crystal & space group & system & theory & remark & result \\
\hline
tetragonal Ru-Cu-Al compound Ru$_2$CuAl & P4/mmm & - & r2SCAN meta-GGA & without LO-TO splitting & highest phonon wavenumber at q = 0 (without LO–TO splitting) 349 cm⁻¹ \\
orthorhombic YTi$_2$O$_5$ (yttrium titanium oxide) & Pmmn & - & r2SCAN meta-GGA & - & maximum local magnetic moment 0.27 Bohr magnetons; magnetization 0.00 T; magnetic energy difference ΔE = E$_{other}$ − E$_{FM}$ (lowest-energy other order) -9 meV per magnetic atom \\
AlB2-type ThAl$_2$ & - & - & r2SCAN meta-GGA & - & energy width ΔE of the hyperbolic window 0.00 eV; mean imaginary part of the interband dielectric function from 800 to 2500 nm 41 \\
monoclinic LiNb$_{13}$O$_{33}$ (lithium niobium oxide) & C2/m & [100]–[010] shear strain: +1.5% & DFT (PBEsol) & doubtful: the cells may differ in a second way, such as a distortion that only some of them made, so their differences needn't come from the stated change & hole effective mass (harmonic mean over directions) 7.838 m_e; strain energy 0.129 meV per atom \\
tetragonal Mg$_5$Ga$_4$Ge (magnesium gallium germanide) & P4/mmm & - & r2SCAN meta-GGA & - & shear modulus 24.2 GPa; elastic modulus (E) 63.2 GPa; Poisson coefficient 0.31; ρ$_{calc}$ 4.24 g/cm^3; bulk modulus B 54.6 GPa; universal anisotropic index 0.11 \\
orthorhombic Cs$_2$PtS$_2$ (cesium platinum sulfide) & Immm & - & HSE12s+SOC & - & conduction-band effective mass 0.89 m_e \\
TiBi & P4/nmm & - & r2SCAN+rVV10 & - & Bi NQCC (absolute value) 267 MHz; highest ν$_{NQR}$(Bi) 44.5 MHz \\
tetragonal ordered Zn$_{0.4}$Cd$_{0.6}$Te & I$\bar{4}$m2 & - & vdW-DF2 & without LO-TO splitting & highest phonon wavenumber at q = 0 (without LO–TO splitting) 170 cm⁻¹ \\
monoclinic CaV$_2$O$_6$ (calcium vanadium oxide) & C2/c & - & HSE06 hybrid DFT & - & lattice constant a 10.59 angstrom; b lattice parameter 9.888 angstrom; c 5.909 angstrom; ρ$_{calc}$ 2.712 g/cm^3; nearest-neighbor distance averaged over all atoms 1.739 angstrom; lattice angle β of the conventional cell 109.6 ° \\
rhombohedral ordered CdTe$_{0.5}$Se$_{0.5}$ & R3m & - & HSE06+SOC & - & thermopower of the undoped material at 600 K assuming DOS-proportional scattering -650 μV K⁻¹; thermopower of the undoped material at 900 K assuming DOS-proportional scattering -445 μV K⁻¹ \\
MgPd3Al9 & C2/m & - & r2SCAN meta-GGA & - & Mg-site V$_{zz}$ 0.29 ×10²¹ V/m²; η of the EFG at Mg 0.27; Mg NQCC (absolute value) 1.41 MHz; highest ν$_{NQR}$(Mg) 0.418 MHz \\
UH4C8O6 & P-1 & - & r2SCAN+rVV10 & - & elastic tensor component C$_{24}$ -15.3 GPa; elastic tensor component C$_{25}$ -12.1 GPa; elastic tensor component C$_{26}$ 5.5 GPa; elastic tensor component C$_{34}$ -42.8 GPa; elastic tensor component C$_{35}$ -31.9 GPa; elastic tensor component C$_{36}$ 21.7 GPa \\
monoclinic ordered Sn$_{0.5}$Ge$_{0.5}$PO$_4$ & C2/m & hole-type charge carriers & r2SCAN+SOC & - & maximum S²σ/τ at 300 K 17 ×10¹⁰ W/(m K² s); maximum S²σ/τ at 600 K 30 ×10¹⁰ W/(m K² s); maximum S²σ/τ at 900 K 34 ×10¹⁰ W/(m K² s) \\
orthorhombic Cl1 Cs3 O1 & Pnma & hole-type charge carriers & HSE06+SOC & The holes are so heavy that they may hop rather than move in bands, which the calculation assumes & absolute Seebeck coefficient S(T = 300 K) at doping level N = 1e+18 cm⁻³ 773 μV K⁻¹; absolute Seebeck coefficient S(T = 300 K) at doping level N = 1e+19 cm⁻³ 574 μV K⁻¹; absolute Seebeck coefficient S(T = 300 K) at doping level N = 1e+20 cm⁻³ 375 μV K⁻¹; absolute Seebeck coefficient S(T = 300 K) at doping level N = 1e+21 cm⁻³ 173 μV K⁻¹ \\
orthorhombic La$_2$Pt$_3$Si (lanthanum platinum silicide) & Pmm2 & - & DFT (PBEsol) & - & lowest zone-center optical phonon frequency (negative if imaginary) 59.41 cm⁻¹; electron-phonon coupling constant λ 0.614; mean free path of electrons at 300 K 3.784 nm \\
tetragonal Al1 As1 In2 P2 & I$\bar{4}$m2 & (001) plane strained biaxially by +0.8% & PET-OMAD-S+D3(BJ) (machine-learned potential) & - & lowest zone-center optical phonon frequency (negative if imaginary) 48.96 cm⁻¹; isotropic average of the lattice thermal conductivity tensor at 300 K 16.51 W/(m K); in-plane (⊥ c) lattice thermal conductivity at 300 K 19.23 W/(m K); mean phonon thermal conductivity κ$_{ph}$ at 300 K, excluding phonon-isotope scattering 16.53 W/(m K) \\